Computed values

Cu₃K₂Ge₅O₁₄ in P1̄, triclinic; r2SCAN+U with the gap of HSE06, with independent particles; film's extinction coefficient k at 365 nm: 0.00; film's refractive index n at 365 nm: 1.86